Simulation summary

According to r2SCAN meta-GGA, LaMn4Sn6 (space group I-42m) has a shear modulus of 32.0 GPa, an elastic modulus of 77.8 GPa, a Poisson's ratio ν of 0.22, a crystal density of 7.22 g cm⁻³, a bulk modulus B of 45.4 GPa and a universal anisotropy of 0.25.

According to r²SCAN+rVV10, Br7Ga2Hg2 (space group Cm) has a spin contribution to the total magnetic moment with SOC of 0.64 μB per formula unit.

According to r²SCAN+rVV10, CsOTe2Ti2 (space group P4/mmm) has a DOS at the Fermi level (SOC included) of 0.30 per eV per atom.

At the r2SCAN meta-GGA level, BiPd2Sn (space group Pmmn) shows an abs. cross section per particle volume (small sphere in water, 400–700 nm) of 20 μm²/μm³ and an abs. cross section per particle volume (small sphere in water, 700–1350 nm) of 3.0 μm²/μm³.

According to optB88-vdW, C4MoTaTi2 (space group P2/m) has a volume of 10.5 Å³/atom.

At the r2SCAN meta-GGA level, Ba2BiHfO6 (space group I4/m) shows a crystal density of 8.07 g cm⁻³.

According to r²SCAN+U, LiTiSi2O6 (space group C2/c) has an electron effective mass for density of states calculations of 6.0 m0, an electron effective density of states (Nc) at 300 K of 3.7e+20 cm⁻³, an energy of the next same-spin conduction band above the lowest conduction band of 0.00 eV, an absolute energy difference between the majority- and minority-spin conduction band edges of 0.57 eV, an effective hole mass of 15 m0 and a mh* (DOS) of 11 m0.

At the r2SCAN meta-GGA level, AuCu5Zn4 (space group P4/mmm) shows an occupation n_3d per Cu atom of 9.8, a centre of gravity of the occupied Cu 3d states with respect to the Fermi energy of -3.27 eV, an occupation n_5d per Au atom of 9.8, a centre of gravity of the occupied Au 5d states with respect to the Fermi energy of -4.82 eV, an occupation n_3d per Zn atom of 10 and a centre of gravity of the occupied Zn 3d states with respect to the Fermi energy of -7.74 eV.